1. MgIrO4 (space group P21/c): DFT-HSE06 smallest eigenvalue of the electron effective-mass tensor 0.52 m_0, conduction-band effective mass along the heaviest axis 11 m_0, electron density-of-states effective mass 2.0 m_0, N_C (300 K) 7.2e+19 per cm³, hole effective mass 1.5 m_0, m_h* in the lightest direction 0.93 m_0